{"formula": "La3CO2", "sg": "Fddd", "xc": "DFT (r2SCAN)", "formation energy [eV/atom]": -2.17}
{"formula": "potassium ruthenium oxide (K4RuO4)", "sg": "I4/m", "xc": "DFT (r2SCAN)", "gap slope with pressure [meV/GPa]": 8.0, "calculated gap slope with log volume [eV]": -0.27, "calculated least direct gap slope with log volume [eV]": -0.34, "log moment slope with log volume": 0.09, "hydrostatic bulk modulus [GPa]": 33.8}